Calculated properties

Co2FeSi (Fm-3m), (211) surface
functional: r²SCAN+rVV10
WF: 4.38 eV

BaMg2Sn2 (I4/mmm, no. 139)
functional: DFT (r2SCAN)
mean Bader charge on barium atoms: 1.26 e
mean Bader charge on magnesium atoms: 1.45 e
mean Bader charge on tin atoms: -2.08 e

KNd2NbO6 (P2_1/c, no. 14)
functional: r²SCAN+rVV10
volume: 14.9 Å³/atom

CuMn7(PO4)12 (P1, no. 1)
functional: r²SCAN+U
magnetic moment per atom: 0.06 μ_B/atom

PtZr2S3Se3 (P3m1, no. 156)
functional: MACE-MPA-0+D3(BJ) (machine-learned potential)
wavenumber of the lowest-lying optical phonon at the Brillouin zone centre (negative if imaginary): 20.76 cm⁻¹

Cs2NaMnF6 (C2/m, no. 12)
functional: r²SCAN+U
heat of formation: -3.01 eV/atom

Sc3HfAl8 (R3m)
functional: DFT (r2SCAN)
imaginary part of the dielectric constant due to interband transitions at 3 eV: 13
imaginary part of the dielectric constant due to interband transitions at 5 eV: 10

Im-3m Mo(110) on Fd-3m TiW(110) [bcc (110)]
functional: r²SCAN+rVV10
separation work: 6.53 J m⁻²
minimum distance across the interface d_min: 2.69 angstrom
contact potential across the interface: 0.0562 eV

SrGa4Sn2 (C2/c, no. 15)
functional: DFT (r2SCAN)
spectral reflectance R(λ) at 450 nm: 67 %
spectral reflectance R(λ) at 550 nm: 68 %
spectral reflectance R(λ) at 633 nm: 69 %
spectral reflectance R(λ) at 650 nm: 69 %

BaWTeO5F2 (P21/c), Cl on O's site, site 4e at 0.27 0.74 0.77, in the growth that favours it most
functional: r²SCAN with HSE06 band edges
formation energy with the Fermi level at midgap: 1.10 eV

RbBSe3 (P2_1/c, no. 14)
functional: r²SCAN+rVV10
electron density-of-states effective mass: 2.5 m₀
effective conduction band density of states (300 K): 9.8e+19 cm⁻³
energy separation to the next conduction band: 0.01 eV
effective mass of a hole (m*h): 1.3 m₀
mdh*: 1.8 m₀
effective density of states at the valence band edge at 300 K: 6.3e+19 cm⁻³

(100) CsCl-type ZrIr surface, outermost layer a half layer of Ir, subsurface Zr
functional: DFT (r2SCAN)
surface energy: 1.86 J m⁻²